formula & method & remark & Schottky barrier to the valence band [eV] \\
\hline
Hf$_3$Mn on top of a-HfO$_2$ & r2SCAN with HSE06 band edges & a learned potential made the glass; doubtful & 4.319 \\
hexagonal neodymium(0001)/rhombohedral Bi$_2$GeTe$_4$(0001) interface & r2SCAN+rVV10 with HSE06 band edges & this method failed a lab check: a barrier's change between two metals on one substrate; 4f levels left out & 0.518 \\